r2SCAN+U gives CrF2 [#14] a mean on site force constant (Cr) of 235 N/m and a mean on site force constant (F) of 115 N/m. r²SCAN predicts that EuPb [#123] has a mean Bader basin volume (Eu) of 22.8 Å³ and a mean Bader basin volume (Pb) of 39.7 Å³. r²SCAN predicts that LaIrPF [#129] has an interband ε2 (0.5 eV) of 19, an interband ε2 (0.75 eV) of 15, an interband ε2 (1 eV) of 15, an interband ε2 (1.25 eV) of 8.5, an interband ε2 (1.5 eV) of 6.4 and an interband ε2 (2 eV) of 12. r²SCAN predicts that VMo4 [#12] has a bulk modulus of 259 GPa. r2SCAN+U+rVV10 and PBEsol+U predicts that CsTiI3 [#15] has an electronic permittivity of 3.91, an ionic permittivity of 3.46, a refractive index of 1.98, a birefringence of 0.050, a reflectance below the gap of 0.108 and an electronic polarisability of 23.4 Å³ per formula unit. r2SCAN+rVV10 gives La5RhSe4 [#139] an elastic constant (C11) of 104 GPa, an elastic constant (C12) of 69.2 GPa, an elastic constant (C13) of 34.9 GPa, an elastic constant (C33) of 165 GPa, an elastic constant (C44) of 25.0 GPa and an elastic constant (C66) of 68.3 GPa. r²SCAN gives Y2Pd2Bi [#127] a plasma frequency of 4.45 eV, a rms Fermi velocity of 5.36 ×10⁵ m/s, a resistivity times mean free path of 14.9 ×10⁻¹⁶ Ω m², a lowest plasma frequency of 3.33 eV, a highest plasma frequency of 6.10 eV and a resistivity times mean free path along best axis of 9.08 ×10⁻¹⁶ Ω m². r2SCAN+rVV10 gives Rb2Na2TeS [#99] a hole mass (in the ab plane) of 1.0 m_e and a hole mass (along c) of 28 m_e. r2SCAN+U and PBEsol+U predicts that Fe2CrTi3(PO4)6 [P1] has a highest polar longitudinal frequency of 1252 cm-1. r²SCAN predicts that Pd3AuZn8 [#12] has a mean Bader charge (Pd) of -0.54 e, a mean Bader charge (Au) of -0.74 e and a mean Bader charge (Zn) of 0.29 e. r²SCAN gives a neutral zinc vacancy in V2Ru3Zn [#123] (Zn-rich) a formation energy of 2.2 eV. r2SCAN+rVV10 gives Nb3Br8 [#164] a bulk over shear modulus of 1.73, a longitudinal sound speed of 3.26 km/s, a transverse sound speed of 1.86 km/s, a mean sound speed of 2.07 km/s, a Debye temperature of 209 K and a minimum lattice thermal conductivity of 0.45 W/(m K). HSE06 gives nickel on the silicon site in a-Si–O (33.3 at.% Si and 66.7 at.% O) (remark: this method missed its lab check; a learned potential made the glass; HSE06 spreads holes too much in silica) a standard deviation over sites of the vertical level above valence band (charge -1 to 0) of 0.06 eV, a standard deviation over sites of the vertical level above valence band (charge -1 to -2) of 0.10 eV and a standard deviation over sites of the vertical level above valence band (charge -2 to -1) of 0.06 eV. r²SCAN gives Mg2InGa2 [#127] an interband ε2 (3 eV) of 7.3 and an interband ε2 (5 eV) of 2.1. r2SCAN with HSE06 band edges gives nitrogen on the oxygen site in argutite (GeO2) a zero phonon line (hole capture at charge -1) of 2.38 eV, a relaxation energy (hole capture at charge -1) of 1.06 eV, a mean phonon energy (hole capture at charge -1) of 65 meV, a lower bound on the Huang Rhys factor (hole capture at charge -1) of 16.3, a classical barrier to nonradiative capture (hole capture at charge -1) of 0.41 eV and an emission peak if radiative (hole capture at charge -1) of 1.32 eV. r2SCAN+rVV10 gives C30H39N3O7 [P1] an electron effective mass of 13.00 electron masses. AMSET without the carriers' screening of phonons (r2SCAN's bands fitted to HSE06's, with spin-orbit coupling) predicts that NaMgBO3 [#15] has a share of polar phonons in the pure crystal's scattering of holes at 900 K of 99 %, a ratio of the best axis's peak power factor with holes at 900 K by AMSET to the worst axis's at that doping of 17.7, a peak power factor with holes at 900 K by AMSET along the best axis of 3.8 μW/(cm K²), a conductivity with 10¹⁹ holes per cm³ at 900 K by AMSET of 1 S/cm and a mobility with 10¹⁹ holes per cm³ at 900 K by AMSET of 1 cm²/(V s). r2SCAN+rVV10 predicts that Rb2S5 [#19] has a formation energy of -0.7 eV per atom. PBEsol gives RaSrBr4 [#166] a hole mass (harmonic mean over directions) of 0.983 m_e, a shear modulus (Hill average) of 9.56 GPa, a Young's modulus (Hill average) of 25.82 GPa, an elastic constant C11 of 39.92 GPa and an elastic constant C12 of 22.26 GPa. r²SCAN predicts that Rb2W2O7 [#55] has an electron density of states mass of 2.6 m_e, an effective density of conduction states at 300 K of 1e+20 per cm³, a distance to the next conduction band of 0.00 eV, a hole mass of 3.2 m_e, a hole density of states mass of 9.2 m_e and an effective density of valence states at 300 K of 7e+20 per cm³. r²SCAN predicts that SrCrN2 [#14] has an elastic constant (C44) of 20.3 GPa, an elastic constant (C55) of 47.6 GPa, an elastic constant (C66) of 24.7 GPa, an elastic constant (C15) of 5.6 GPa, an elastic constant (C25) of 8.0 GPa and an elastic constant (C35) of -14.1 GPa. r²SCAN predicts that Hf4InGaC2 [#187] has an electrons per atom (filled shells, Ga 4s) of 1.2, a band centre from the Fermi level (filled shells, Ga 4s) of -5.88 eV, an electrons per atom (filled shells, Ga 4p) of 2.2, a band centre from the Fermi level (filled shells, Ga 4p) of -2.16 eV, an electrons per atom (filled shells, C 2p) of 3.3 and a band centre from the Fermi level (filled shells, C 2p) of -3.57 eV. HSE06 predicts that BaSn2Bi [#8] has a computed band gap with spin-orbit coupling of 0.00 eV. r²SCAN predicts that CoNiZn2 [#123] has a mean Bader basin volume (Co) of 12.3 Å³, a mean Bader basin volume (Ni) of 12.0 Å³ and a mean Bader basin volume (Zn) of 11.6 Å³.